| compound | space group | case | functional | remark | result | expt. |
|---|---|---|---|---|---|---|
| Ba4GaSbO8 | Cmmm, No. 65 | neutral Sb vacancy defect, Sb-rich limit | r²SCAN | - | unrelaxed formation energy 12.87 eV; change of net moment 1 μB | - |
| CaAcTcN4 | P21/m, No. 11 | - | r²SCAN shifted to the HSE06 gap | - | refractive index at long wavelengths 2.54; electronic permittivity 6.44; refractive index at 589 nm 2.72; birefringence at long wavelengths 0.169; birefringence at 589 nm 0.220; onset of direct absorption at 1 per μm 3.03 eV | - |
| CdZnTe2 | Cm, No. 8 | - | r²SCAN and r²SCAN+rVV10 | - | static permittivity 10.2 | - |
| CuBO2 | I-42d, No. 122 | Mg dopant on a Cu site, at the defect's most favorable μ limit | r²SCAN with HSE06 band edges | - | formation energy with Fermi level in mid gap 1.28 eV | - |
| MoMn2Al | Fm-3m, No. 225 | - | r²SCAN | doubtful | lattice constant a 6.141 Å; density 6.678 g/cm³; mean distance to the nearest neighbour 2.659 Å; shortest distance from Mn to its first shell of neighbours 2.659 Å; longest distance from Mn to its first shell of neighbours 2.659 Å | - |
| Sr2MgCu3Ge4 | P-4m2 | - | r²SCAN | - | quadrupole coupling size (Mg) 2.28 MHz; highest NQR line (Mg) 0.683 MHz | - |
| Ni3RhGa4 | R3 | - | r²SCAN | - | shear modulus 55.0 GPa; Young's modulus 149 GPa; Poisson ratio 0.35; density 9.07 g/cm³; hydrostatic bulk modulus 169 GPa; universal anisotropy index 0.04 | - |
| KCaIrH6 | F-43m, No. 216 | - | r²SCAN | - | energy above hull 54 meV/atom; cohesive energy 3.28 eV/atom; density 4.33 g/cm³; formation energy with spin-orbit coupling -0.601 eV/atom | - |
| Ca3HfZr2N6 | C2/m, No. 12 | (512) surface plane, outermost layer CaZrN2 (out of Ca3HfZr2N6), subsurface Ca2HfZrN4 (out of Ca3HfZr2N6) and Ca3HfZr2N6 | r²SCAN | - | surface energy 1.57 J/m2 | - |
| wurtz-stannite AgCd2GaS4(100)/monoclinic PrCuS2(001) interface | - | - | r²SCAN+rVV10 | - | work of separation 1.03 J/m²; shortest distance across 2.29 Å; interface dipole 0.24 eV | - |
| copper monoxide (CuO) | P42/mmc, No. 131 | neutral Cu vacancy defect, Cu-rich limit | r²SCAN | - | unrelaxed formation energy 2.77 eV; change of net moment 1 μB | - |
| Y6Co2Ag | Immm, No. 71 | - | r²SCAN | - | electrons per atom (filled shells, Y 4d) 2.1; band centre from the Fermi level (filled shells, Y 4d) -1.37 eV; electrons per atom (filled shells, Co 3d) 7.9; band centre from the Fermi level (filled shells, Co 3d) -1.78 eV; electrons per atom (filled shells, Ag 4d) 9.7; band centre from the Fermi level (filled shells, Ag 4d) -5.04 eV | - |
| iron monouranate (FeUO4) | Pca21, No. 29 | - | r²SCAN+U | - | mean phonon frequency (Fe) 198 cm-1; mean phonon frequency (U) 155 cm-1; mean phonon frequency (O) 371 cm-1 | - |
| Fe3Se4 | C2/m | - | r²SCAN | - | unscreened plasma energy of free electrons 2.61 eV; least unscreened plasma energy over polarisations 0.26 eV; lowest plasmon 19.92 eV; sunlight absorbed by an opaque piece 55 %; daylight through a 10 nm film 39 %; width of hyperbolic range 0.00 eV | - |
| K2USnSe4 | P2/m, No. 10 | - | HSE06 | - | computed band gap 1.61 eV | - |
| 3R-zirconium(II) chloride | - | - | r²SCAN | - | refractive indices for light polarised (across c) 3.379; refractive indices for light polarised (along c) 1.929 | - |
| Rb3Ho3PaS8 | R-3m, No. 166 | - | r²SCAN+rVV10 | - | nearest neighbours (Ho–S) 2.74 Å; nearest neighbours (Pa–S) 2.74 Å; nearest neighbours (Rb–S) 3.32 Å | - |
| sodium nickel trifluoride (NaNiF3) | Pnma, No. 62 | - | r²SCAN+U | - | energy above hull 0.0 meV/atom; density 4.08 g/cm³ | - |
| NiTiMoO6 | P-1, No. 2 | - | r²SCAN+U | - | largest atomic moment 1.68 μB; magnetisation 0.00 T; lead of parallel spins over the best other order -2 meV per magnetic atom | - |
| Rb3NaMo2O8 | P-3m1, No. 164 | - | r²SCAN | - | mean Bader basin volume (Rb) 25.4 Å³; mean Bader basin volume (Na) 8.6 Å³; mean Bader basin volume (Mo) 11.1 Å³; mean Bader basin volume (O) 18.7 Å³ | - |
| SrPdFeP2 | F222, No. 22 | - | PET-OMat-S (machine-learned potential) | - | elastic Debye temperature 252.2 K | - |
| TlTa3O6(SeO3)2 | P-3m1, No. 164 | - | r²SCAN | - | electron mass (in the ab plane) 0.82 m_e | - |
| LaTa3O9 | C2/m, No. 12 | - | GW (G₀W₀@r²SCAN) | - | quasiparticle weight at valence top 0.75; quasiparticle weight at conduction bottom 0.81; computed band gap with spin-orbit coupling 4.10 eV | LaTa3O9 (perovskite): band gap 3.87 eV |
| Bi6MgO8(SO4)2 | C2, No. 5 | - | r²SCAN shifted to the HSE06 gap + SOC | - | refractive index at long wavelengths 2.08; electronic permittivity 4.31; refractive index at 589 nm 2.14; birefringence at long wavelengths 0.133; birefringence at 589 nm 0.153; Abbe number 23 | - |